{"compound": "CoC6H2O4N2·4H2O", "space_group": "C2/c, #15", "method": "r²SCAN+rVV10", "maximum local magnetic moment [Bohr magnetons]": 2.58, "magnetization [T]": 0.00, "FM stabilisation energy against the most favourable competing order [meV per magnetic atom]": -2}
{"compound": "PdW4Ta5", "space_group": "P4/mmm, #123", "method": "r²SCAN+SOC", "remark": "doubtful: it includes the strain energy of another functional's geometry", "formation energy per atom [eV/atom]": -0.11}
{"compound": "Al5Ag3Ca2", "space_group": "Ibam, #72", "method": "r2SCAN", "bandwidth of hyperbolic dispersion [eV]": 0.00, "average interband dielectric loss factor ε″ over the 800–2500 nm band": 32}
{"compound": "Ga3Ti7", "space_group": "C2/m, #12", "method": "r2SCAN", "mean Bader basin volume V_Bader of Ti [Å3]": 13.7, "mean Bader basin volume V_Bader of Ga [Å3]": 22.4}